Calculated properties

Within PET-OMAD-S (machine-learned potential), silver in Fm-3m is found to have a volume of the unit cell (4 atoms) of 66.41 Å³.
FeNi4 in Immm was studied in DFT (PBEsol), where its volume of the conventional unit cell (10 atoms) equals 105.5 Å³.
Ba4CdO5 in I4/m was studied in DFT (PBEsol), where its conventional cell volume equals 379.9 Å³, its number of formula units Z equals 2 and its volume per atom equals 19.00 Å³.
Within DFT (PBEsol), In2BAl2N5 in R3m is found to have a unit cell volume (hexagonal axes, Z = 3) of 344.4 Å³.
Within DFT-LDA, PdPt5 in P4/mmm is found to have a cell volume (Z = 1) of 88.30 Å³ and a volume per atom of 14.72 Å³.
Within DFT (r2SCAN), AlLuMgO4 in Imma is found to have a volume of the unit cell (28 atoms) of 322.4 Å³ and a volume per atom of 11.51 Å³.
RbBrF in I4/mmm was studied in DFT (r2SCAN), where its cell volume equals 320.7 Å³, its number of atoms in the cell equals 12 and its volume per atom equals 26.72 Å³.
CrSi2Ti2 in P4/mbm was studied in DFT (r2SCAN), where its cell volume V (Z = 2) equals 142.6 Å³.